Computed values

RPBE predicts that the (112) face of GaZnAg6 (P4/mmm) (remark: on (112), next to Ag and Zn) has a dissociative adsorption barrier of gas-phase O2 (RPBE) of 0.05 eV.